Calculated properties

Formula & System & Method & Hole conductivity effective mass (HSE06 bands) [m0] \\
\hline
α-AgAlO2 & carriers: holes & a thermal average over PBEsol's bands (fitted to HSE06's) & 1.284 \\